Computed values

Calculations on CuAl$_{2}$Si$_{2}$O$_{7}$F$_{2}$ [Pnma, #62] with r2SCAN+U yield a net moment of 0.00 μB/atom.
Calculations on CrGaBr2F [P4/mmm] (spins alternating (100) planes) with DFT (r2SCAN) yield a net moment of 0.00 μB/atom.
Calculations on CuPdPt$_{2}$O$_{6}$ [Cmmm, #65] with DFT (r2SCAN) yield a net moment of 0.00 μB/atom.
With DFT (r2SCAN), we obtain for NaCl-type LaO a net moment of 0.00 μB/atom.
With DFT (r2SCAN), we obtain for Hf$_{6}$Zn$_{7}$ [R-3m, #166] a net moment of 0.00 μB/atom.
Calculations on Ti$_{3}$N$_{2}$ [P-3m1, #164] with DFT (r2SCAN) yield a net moment of 0.11 μB/atom.
With DFT (r2SCAN), we obtain for VPd$_{7}$ [I4/mmm, #139] a net moment of 0.00 μB/atom.
With DFT (r2SCAN), we obtain for Ba$_{2}$CaAl [Imm2, #44] a net moment of 0.01 μB/atom.
With r2SCAN+rVV10, we obtain for Rb$_{2}$TcBr$_{6}$ [Fm-3m, #225] a net moment of 0.00 μB/atom.
With DFT (r2SCAN), we obtain for LiPuBi [P6$_{3}$/mmc, #194] a net moment of 2.00 μB/atom.
With DFT-PBEsol, we obtain for GdZn$_{2}$SiGe [I4mm, #107] a net moment of 1.39 μB/atom.
Calculations on SrMnTeO$_{6}$ [P312, #149] with DFT (r2SCAN) yield a net moment of 0.00 μB/atom.
With DFT (r2SCAN), we obtain for Sc$_{2}$NiIr$_{5}$B$_{2}$ [P4/mbm, #127] a net moment of 0.00 μB/atom.
With r2SCAN+U, we obtain for Ba$_{2}$Sr$_{6}$Cu$_{3}$Co$_{5}$O$_{24}$ [P2, #3] a net moment of 0.39 μB/atom.
With mBEEF, we obtain for V$_{2}$MoSe$_{4}$Te$_{2}$ [P-6m2, #187] a net moment of 0.23 μB/atom.
Calculations on Y$_{2}$Mn$_{3}$Te$_{3}$O$_{18}$ [P321, #150] with r2SCAN+rVV10 (remark: the magnetic order is undecided) yield a net moment of 0.12 μB/atom.